First-principles data

According to r²SCAN, MnV15Si8O56 (space group R3, No. 146) (remark: the magnetic order is undecided) has a magnetic moment per formula unit of 2.00 μB.

At the r2SCAN+U level, FeMoF5 (space group C2/c, No. 15) shows a magnetic moment per formula unit of 1.00 μB.

At the HSEsol level, SrIrO3 (space group Cmcm, No. 63) (remark: other calculations of this phase find no net moment) shows a magnetic moment per formula unit of 1.0 μB.

At the r2SCAN+rVV10 level, LiTiTe2 (space group P-3m1, No. 164) (remark: the magnetic order is undecided) shows a magnetic moment per formula unit of 1.0 μB.

According to GGA-PBEsol, LaF3 (space group P63/mmc, No. 194) has a magnetic moment per formula unit of 0.00 μB.

At the HSE06+D3 level, chalcopyrite CuGaTe2 (space group I-42d) shows a magnetic moment per formula unit of 0.00 μB.

According to r2SCAN+rVV10, LiIr4Al3 (space group I4/mmm, No. 139) has a magnetic moment per formula unit of 0.00 μB.

At the r2SCAN+rVV10 level, BaLaAgS3 (space group Pnma, No. 62) shows a magnetic moment per formula unit of 0.00 μB.

According to r²SCAN, SrMn2Ge (space group Pna21, No. 33) has a magnetic moment per formula unit of 0.22 μB.

At the vdW-DF-C09 level, V2Cr2GaSe8 (space group Imm2, No. 44) shows a magnetic moment per formula unit of 8.89 μB.

At the r²SCAN level, MnCuP (space group Pnma, No. 62) shows a magnetic moment per formula unit of 0.00 μB.

According to r²SCAN, Ti5Co4Pt (space group P4/mmm, No. 123) has a magnetic moment per formula unit of 0.00 μB.